compound, symmetry, functional, ε_2 at 3 eV excluding the intraband (Drude) term, ε_2 at 5 eV excluding the intraband (Drude) term
Cd3 Tm1, Cmcm, r2SCAN meta-GGA, 12, 5.4